Simulation summary

trigonal ZrSSe (P3m1) ((0001) plane strained biaxially by +3%) was studied in rev-vdW-DF2, where its energy relative to the unstrained cell equals 17.67 meV/atom and its mean in-plane stress, positive in tension equals 3.803 GPa.
Within DFT (PBEsol), scheelite scandium orthovanadate ((001) plane strained biaxially by -1.5%) is found to have an energy relative to the unstrained cell of 5.153 meV/atom and a mean in-plane stress, positive in tension of -5.469 GPa.
trigonal Sn5S7 (P-3m1) ((0001) plane strained biaxially by +1.6%, remaining dimensions unchanged) was studied in rev-vdW-DF2 (remark: doubtful), where its energy relative to the unstrained cell equals 4.069 meV/atom.
Within vdW-DF2, GeSi4C4Sn (I-4) (-0.75% uniaxial strain along [001]) is found to have an energy relative to the unstrained cell of 0.547 meV/atom and a uniaxial stress, positive in tension of -1.601 GPa.
HfSe3 (P21/m) (+2.25% shear strain between [100] and [010]) was studied in optB88-vdW, where its energy relative to the unstrained cell equals 1.039 meV/atom and its shear stress equals 0.606 GPa.
Within optB88-vdW, rhombohedral barium bismuth oxide (uniaxial strain ∥ [0001]: +0.8%) is found to have an energy relative to the unstrained cell of 0.454 meV/atom and a uniaxial stress, positive in tension of 1.002 GPa.
Within MACE-MPA-0 (machine-learned potential), orthorhombic Hf2Mo (Cmcm) (uniaxial strain ∥ [010]: +1%) is found to have an energy relative to the unstrained cell of 0.793 meV/atom and a uniaxial stress, positive in tension of 1.305 GPa.
Within DFT (PBEsol), MgCd2Se3 (Cmc21) (+2% biaxial strain in the (001) plane) is found to have an energy relative to the unstrained cell of 5.269 meV/atom and a mean in-plane stress, positive in tension of 1.514 GPa.
Within DFT (PBEsol), rhombohedral Li4RaSb2 (R-3m) ((0001) plane strained biaxially by -1%) is found to have an energy relative to the unstrained cell of 1.243 meV/atom and a mean in-plane stress, positive in tension of -0.822 GPa.
Within SCAN+rVV10, trigonal Al6PAs2Sb3 (P3m1) ((0001) plane strained biaxially by +0.75%) is found to have an energy relative to the unstrained cell of 1.260 meV/atom and a mean in-plane stress, positive in tension of 1.080 GPa.
stannite-type Cu2HgGeS4 (uniaxial strain ∥ [100]: -1%) was studied in r2SCAN meta-GGA, where its energy relative to the unstrained cell equals 0.312 meV/atom and its uniaxial stress, positive in tension equals -0.499 GPa.
Within HSE03, trigonal HfMoSi2C4 (P3m1) ((0001) plane strained biaxially by +1%) is found to have an energy relative to the unstrained cell of 3.148 meV/atom and a mean in-plane stress, positive in tension of 4.046 GPa.
Within SevenNet-0 (machine-learned potential), trigonal Pb3Mg3SSe5 (P3m1) ([0001], [1-100] shear strain component = +4.5%) is found to have an energy relative to the unstrained cell of 5.054 meV/atom and a shear stress of 1.484 GPa.
monoclinic BeZnHg3Te5 (Pm) ((001) plane strained biaxially by -3%, remaining dimensions unchanged) was studied in DFT (PBEsol), where its energy relative to the unstrained cell equals 18.60 meV/atom and its mean in-plane stress, positive in tension equals -3.399 GPa.
Within r²SCAN+D3(BJ)-ATM, trigonal Mg2H2O3 (P-3m1) (uniaxial strain ∥ [11-20]: -2%) is found to have an energy relative to the unstrained cell of 2.208 meV/atom and a uniaxial stress, positive in tension of -4.289 GPa.
rhombohedral sodium lutetium sulfide (R-3m) ((0001) plane strained biaxially by -3%) was studied in OFR2, where its energy relative to the unstrained cell equals 17.68 meV/atom and its mean in-plane stress, positive in tension equals -4.373 GPa.
inverse perovskite Ti3InN ((111) plane strained biaxially by -1.2%) was studied in mBEEF, where its energy relative to the unstrained cell equals 0.943 meV/atom and its mean in-plane stress, positive in tension equals -0.806 GPa.
Within OFR2, orthorhombic Mg2Zn2STe3 (Pmm2) (uniaxial strain ∥ [100]: +3%) is found to have an energy relative to the unstrained cell of 4.112 meV/atom and a uniaxial stress, positive in tension of 1.444 GPa.
Within SG4, tetragonal MgZnTe2 (I-42d) ((110) plane strained biaxially by +1%) is found to have an energy relative to the unstrained cell of 1.224 meV/atom and a mean in-plane stress, positive in tension of 0.680 GPa.
tetragonal ScZrTaO6 (P4_2nm) ((001) plane strained biaxially by -2.4%) was studied in DFT (PBEsol) (remark: doubtful: two programs disagree under PBEsol), where its energy relative to the unstrained cell equals 15.80 meV/atom.
Within HSE06 hybrid DFT, Si2CGe (Pmm2) (-1.5% uniaxial strain along [010]) (remark: doubtful) is found to have an energy relative to the unstrained cell of 2.436 meV/atom.
tetragonal Pt9AuSn2 (P4/mmm) ((001) plane strained biaxially by +3%) was studied in HSEsol (remark: doubtful), where its energy relative to the unstrained cell equals 11.84 meV/atom.
scheelite zirconium orthogermanate ([100], [001] shear strain component = +2.25%) was studied in r2SCAN meta-GGA, where its energy relative to the unstrained cell equals 1.343 meV/atom and its shear stress equals 1.804 GPa.
Within r2SCAN meta-GGA, Tl2NbO3F (I4mm) (-0.5% uniaxial strain along [100]) is found to have an energy relative to the unstrained cell of 0.232 meV/atom and a uniaxial stress, positive in tension of -0.757 GPa.
Within PET-MAD-S 1.6 (machine-learned potential), rhombohedral Ga3BP4 (R3m) (uniaxial strain ∥ [0001]: -1%) is found to have an energy relative to the unstrained cell of 1.135 meV/atom and a uniaxial stress, positive in tension of -2.022 GPa.
Within rev-vdW-DF2, Ag2TeCl6 (R-3) (-1% biaxial strain in the (11-20) plane) is found to have an energy relative to the unstrained cell of 0.518 meV/atom and a mean in-plane stress, positive in tension of -0.266 GPa.
Within DFT (PBEsol), orthorhombic barium indium oxide ((001) plane strained biaxially by +1%, remaining dimensions unchanged) is found to have an energy relative to the unstrained cell of 2.271 meV/atom and a mean in-plane stress, positive in tension of 2.302 GPa.
monoclinic Mg2BrI3 (Pm) (+3% strain along [010], no Poisson relaxation) was studied in r²SCAN+D3(BJ), where its energy relative to the unstrained cell equals 4.435 meV/atom and its uniaxial stress, positive in tension equals 1.394 GPa.
Within r2SCAN meta-GGA, Hf2Ge (I4/mcm) (+1% uniaxial strain along [001]) is found to have an energy relative to the unstrained cell of 1.397 meV/atom and a uniaxial stress, positive in tension of 2.343 GPa.
Within DFT (PBEsol), chalcopyrite CdSnSb2 ((100) plane strained biaxially by +2.4%, remaining dimensions unchanged) is found to have an energy relative to the unstrained cell of 10.85 meV/atom and a mean in-plane stress, positive in tension of 2.001 GPa.
rhombohedral PbBrI (R-3m) ((0001) plane strained biaxially by +2%) was studied in rVV10, where its energy relative to the unstrained cell equals 2.354 meV/atom and its mean in-plane stress, positive in tension equals 0.473 GPa.
Within r²SCAN+D3(BJ), tellurantimony (antimony tritelluride) (uniaxial strain ∥ [1-100]: +1.6%) is found to have an energy relative to the unstrained cell of 1.464 meV/atom and a uniaxial stress, positive in tension of 0.903 GPa.